Calculated properties

* CuZnGa₂Si₃BN₈ (No. 7): hybrid DFT (HSE06) calculated least direct gap 3.67 eV, calculated band gap with spin-orbit coupling 3.56 eV, density 5.12 g/cm³, energy above competing phases 106 meV/atom
* non-crystalline In₂O₃-SnO₂-Ga₂O₃ (molar ratio 43.1:46.2:10.8): r²SCAN+rVV10 (remark: a learned potential made the glass) density 6.608 g/cm³, Young's modulus 111.845 GPa, mean coordination of the cations 5.552, mean bond length 2.098 Å, formation energy -1.809 eV/atom
* Fe2OF3 (Amm2): r²SCAN+U mean Bader charge (Fe) 1.80 e, mean Bader charge (O) -1.22 e, mean Bader charge (F) -0.79 e
* Li₂Lu₂Pd₂SnSi (No. 160), keeping the Li₂Lu₂Pd₂SiGe lattice: SCAN0 calculated band gap 1.5 eV
* ZnBe₃Se₄ (No. 121), Li dopant on a Be site: r²SCAN+rVV10, against HSE06's band edges dopant acceptor level above the valence-band top 0.45 eV, defect's deepest level, from the nearer band edge 0.45 eV
* P63/mmc Li3P(10-11) on I4/mmm Sr4P2O(110): r²SCAN+rVV10 work of separation 1.26 J/m², shortest distance across 2.02 Å, interface dipole 0.86 eV
* BeSe (beryllium selenide) (No. 164): GFN1-xTB (tight binding) lowest optical phonon at the zone centre (negative if imaginary) 92.80 cm⁻¹
* VSbO₄ (vanadium antimonate) (No. 109): DFT (r2SCAN) formation energy -2.1 eV/atom